DFT results

Calculations on Ru₂Cs₃As₃ in P2₁/m with r²SCAN+rVV10 yield a V/N of 29.0 Å³ per atom.